Computed values

Crystal  Symmetry  experimental value  Method  Vibrational entropy (50 K) [J/(mol K)]  Vibrational entropy (100 K) [J/(mol K)]  Vibrational entropy (200 K) [J/(mol K)]  Vibrational entropy (298 K) [J/(mol K)]  Vibrational entropy (600 K) [J/(mol K)]  Vibrational entropy (1000 K) [J/(mol K)]
Sb2O5  C2/c  standard entropy = 29.9 cal/(mol K) (298 K)  r2SCAN  4.9  24.5  72.8  117.6  218.4  302.4
KO3PdPr  C2/m  -  r2SCAN  12.6  45.0  106.8  154.8  250.2  324.6
AlO5TiY  Pbam  -  r2SCAN  4.0  20.8  72.0  121.6  236.8  332.8
TeF4  P212121  -  r2SCAN+rVV10  18.5  48.0  98.5  137.5  216.0  277.5